DFT results

At the r2SCAN+rVV10 level, the Bi3SeS3 (100) surface in P21/m (Bi termination above 2 S) shows a workfunction of 4.41 eV.